Simulation summary

## CdScPdNi (P-43m)
OFR2 results
density of states within about 0.4 eV of the Fermi energy: 0.567 states/eV per atom

## Ba3Rh2Zn4 (C2/m)
DFT-r2SCAN results
interband contribution to ε2 at 0.5 eV: 64
interband contribution to ε2 at 0.75 eV: 37
interband contribution to ε2 at 1 eV: 26
interband contribution to ε2 at 1.25 eV: 22
interband contribution to ε2 at 1.5 eV: 20
interband contribution to ε2 at 2 eV: 16

## Ba2SrWO6 (R-3), antisite tungsten on the strontium sublattice (WSr)
DFT-HSE06 results
(5+/4+) CTL above the VBM: 0.19 eV
(5+/4+) CTL below the CBM: 4.25 eV

## Sc2Ag4Zn3 (Fmmm)
DFT-r2SCAN results
DOS(EF): 0.53 per eV per atom

## sibirskite (CaBO2(OH)), hole-type charge carriers
HSE06 with spin–orbit coupling results
maximum power factor divided by relaxation time at 300 K: 19 ×10¹⁰ W/(m K² s)
maximum power factor divided by relaxation time at 600 K: 27 ×10¹⁰ W/(m K² s)
maximum power factor divided by relaxation time at 900 K: 27 ×10¹⁰ W/(m K² s)

## Y3Rh2In (P4/mmm)
PET-MAD-S 1.6 (machine-learned potential) results
C44: 32.42 GPa
isotropic Poisson ratio (VRH): 0.342
longitudinal wave velocity of the polycrystalline aggregate: 3.938 km/s
transverse elastic wave velocity in the polycrystal: 1.929 km/s
ΘD (elastic): 229.7 K

## Ag7Zn2Ga2 (Imm2)
DFT-r2SCAN results
absorption cross section per unit volume of a small sphere in water from 400 to 700 nm: 18 μm²/μm³
absorption cross section per unit volume of a small sphere in water from 700 to 1350 nm: 2.3 μm²/μm³

## K2CdPo2 (Ibam)
r²SCAN+rVV10 results
energy above the convex hull: 0.0 meV/atom
atomisation energy per atom: 2.47 eV per atom
density: 5.08 g cm⁻³
formation energy per atom including spin-orbit coupling: -0.791 eV per atom

## Sr12Si3GeO4 (Pm), -1.5% uniaxial strain along [001]
DFT-r2SCAN results
effective mass of electrons: 0.17 m_0

## MgAg2SnS4 (I-4)
DFT-PBEsol results
ΘD (elastic): 221.4 K

## CaFeO2Cl (C2/m), at 600 K
r²SCAN+U results
lattice component of thermal conductivity (κl): 2.6 W m⁻¹ K⁻¹
lattice thermal conductivity κl in the absence of isotopic disorder: 2.6 W m⁻¹ K⁻¹
κ_lat (grain size 100 nm): 2.2 W m⁻¹ K⁻¹
lattice thermal diffusivity (D_lat): 1.1 mm²/s
isochoric heat capacity per unit volume: 2.42 MJ/(m³ K)
Cv-weighted anharmonic phonon linewidth as % of frequency: 4.6

## B-type scandium oxide
DFT-r2SCAN results
net spin moment: 0.0 μ_B/atom